When a rhombohedral Ga₂O₃(011̄2)/M'-GdTaO₄(001) junction is calculated with r2SCAN+rVV10 with HSE06 band edges (remark: 4f levels left out), the valence-band edge of Ga₂O₃ above that of GdTaO₄ is -0.67 eV and the conduction-band edge of Ga₂O₃ above that of GdTaO₄ is -1.64 eV.
When Cmcm Sr2Ta2O7(010) on P63/mmc TlInS2(10-12) is calculated with r2SCAN+rVV10 with HSE06 band edges, the valence-band edge of Sr₂Ta₂O₇ above that of TlInS₂ is -1.68 eV and the conduction-band edge of Sr₂Ta₂O₇ above that of TlInS₂ is 1.89 eV.
We ran r2SCAN+rVV10 with HSE06 band edges on I-42m Cu2CdSnTe4(001) on F-43m ZnTe(110), fit 2 and found that its valence-band edge of Cu₂CdSnTe₄ above that of ZnTe is 1.05 eV and its conduction-band edge of Cu₂CdSnTe₄ above that of ZnTe is -0.472 eV.
When a cubic AlP(110)/cubic SiGe(110) junction is calculated with r2SCAN+rVV10 with HSE06 band edges (remark: not checked against measurements), the valence-band edge of AlP above that of SiGe is -1.64 eV and the conduction-band edge of AlP above that of SiGe is -0.38 eV.
We ran r2SCAN+rVV10 with HSE06 band edges on a cubic CdTe(110)/cubic InP(110) junction and found that its valence-band edge of CdTe above that of InP is 0.04 eV and its conduction-band edge of CdTe above that of InP is -0.05 eV.
We ran r2SCAN+rVV10 with HSE06 band edges on a trigonal CaMg₂Sb₂(101̄1)/TiO₂(100) (P4₂/mnm) junction and found that its valence-band edge of CaMg₂Sb₂ above that of TiO₂ is 3.10 eV and its conduction-band edge of CaMg₂Sb₂ above that of TiO₂ is 0.902 eV.
When a ferroelectric orthorhombic ZrO₂(100)/rhombohedral SnSb₂Te₄(0001) junction is calculated with r2SCAN+rVV10 with HSE06 band edges, the valence-band edge of ZrO₂ above that of SnSb₂Te₄ is -3.12 eV and the conduction-band edge of ZrO₂ above that of SnSb₂Te₄ is 2.16 eV.
We ran r2SCAN+rVV10 with HSE06 band edges on a cubic Ca₃SnO(110)/tetragonal InGaP₂(100) [zincblende (110)] junction and found that its valence-band edge of Ca₃SnO above that of InGaP₂ is 0.63 eV and its conduction-band edge of Ca₃SnO above that of InGaP₂ is -0.91 eV.
We ran r2SCAN+rVV10 with HSE06 band edges on a rock-salt MgO(100)/tetragonal Ba₃In₂O₆(001) junction and found that its valence-band edge of MgO above that of Ba₃In₂O₆ is 0.102 eV and its conduction-band edge of MgO above that of Ba₃In₂O₆ is 4.68 eV.
When a hexagonal Na₃As(0001)/hexagonal BN(0001) junction is calculated with r2SCAN+rVV10 with HSE06 band edges, the valence-band edge of Na₃As above that of BN is 4.05 eV and the conduction-band edge of Na₃As above that of BN is -0.747 eV.
When a trigonal Mg₄Ta₂O₉(0001)/zinc-blende ZnTe(111)B junction is calculated with r2SCAN+rVV10 with HSE06 band edges, the valence-band edge of Mg₄Ta₂O₉ above that of ZnTe is -2.51 eV and the conduction-band edge of Mg₄Ta₂O₉ above that of ZnTe is 1.35 eV.
When a tetragonal BaWO₄(001)/hexagonal MoSe₂(0001) junction is calculated with r2SCAN+rVV10 with HSE06 band edges, the valence-band edge of BaWO₄ above that of MoSe₂ is -2.69 eV and the conduction-band edge of BaWO₄ above that of MoSe₂ is 2.13 eV.
When an orthorhombic GeS(001)/monoclinic Mg₃P₂O₈(011) junction is calculated with r2SCAN+rVV10 with HSE06 band edges, the valence-band edge of GeS above that of Mg₃P₂O₈ is 3.88 eV and the conduction-band edge of GeS above that of Mg₃P₂O₈ is -1.68 eV.
We ran r2SCAN+rVV10 with HSE06 band edges on a rhombohedral NaHoS₂(101̄4)/tetragonal CuInSe₂(110) junction (remark: 4f levels left out) and found that its valence-band edge of NaHoS₂ above that of CuInSe₂ is -1.39 eV and its conduction-band edge of NaHoS₂ above that of CuInSe₂ is 0.974 eV.
We ran r2SCAN+rVV10 with HSE06 band edges on an orthorhombic Sb₂S₃(100)/tetragonal Sr₂ZnN₂(001) junction and found that its valence-band edge of Sb₂S₃ above that of Sr₂ZnN₂ is -1.27 eV and its conduction-band edge of Sb₂S₃ above that of Sr₂ZnN₂ is -1.10 eV.
We ran r2SCAN+rVV10 with HSE06 band edges on a cubic CoAl₂O₄(100)/cubic Ge(100) junction and found that its valence-band edge of CoAl₂O₄ above that of Ge is -2.11 eV and its conduction-band edge of CoAl₂O₄ above that of Ge is 2.31 eV.
When P63/mmc LiNbO2(0001) on Fd-3m MgAl2O4(111) is calculated with r2SCAN+rVV10 with HSE06 band edges, the valence-band edge of LiNbO₂ above that of MgAl₂O₄ is 3.01 eV and the conduction-band edge of LiNbO₂ above that of MgAl₂O₄ is -1.90 eV.
We ran r2SCAN+rVV10 with HSE06 band edges on F-43m CuI(110) on F-43m InP(110) (remark: not checked against measurements) and found that its valence-band edge of CuI above that of InP is 0.12 eV and its conduction-band edge of CuI above that of InP is 1.30 eV.
We ran r2SCAN+rVV10 with HSE06 band edges on a tetragonal SnO(001)/tetragonal AgTcO₄(001) junction and found that its valence-band edge of SnO above that of AgTcO₄ is 1.96 eV and its conduction-band edge of SnO above that of AgTcO₄ is -0.316 eV.
When a hexagonal MnTe(112̄0)/cubic BeS(110) junction, fit 2 is calculated with r2SCAN+rVV10 with HSE06 band edges, the valence-band edge of MnTe above that of BeS is 2.00 eV and the conduction-band edge of MnTe above that of BeS is -1.02 eV.
When a monoclinic La₂Si₂O₇(011)/tetragonal BiOF(001) junction is calculated with r2SCAN+rVV10 with HSE06 band edges, the valence-band edge of La₂Si₂O₇ above that of BiOF is 1.50 eV.
We ran r2SCAN+rVV10 with HSE06 band edges on a cubic InP(110)/cubic PbSe(110) junction and found that its valence-band edge of InP above that of PbSe is -0.374 eV.
When a chalcopyrite AgGaTe₂(101)/chalcopyrite ZnSnSb₂(101) junction, fit 2 is calculated with r2SCAN+rVV10 (remark: this method missed its lab check), the valence-band edge of AgGaTe₂ above that of ZnSnSb₂ is -0.39 eV and the conduction-band edge of AgGaTe₂ above that of ZnSnSb₂ is 0.17 eV.
When a M'-GdTaO₄(001)/cubic GaAs(110) junction is calculated with r2SCAN+rVV10 with HSE06 band edges (remark: 4f levels left out), the valence-band edge of GdTaO₄ above that of GaAs is -3.79 eV and the conduction-band edge of GdTaO₄ above that of GaAs is 0.51 eV.